compound & symmetry & functional & volume of the conventional unit cell [Å³] & number of atoms in the cell \\
\hline
Ge$_2$IrPt$_5$Si & Amm2 & DFT (LDA) & 267.7 & 18 \\